Simulation summary

- AsBa$_4$P$_2$ (I$\bar{4}$2d): r2SCAN+rVV10 product of resistivity and electron mean free path along the least favourable axis 53.1 ×10⁻¹⁶ Ω m², degree of transport spin polarisation -21 %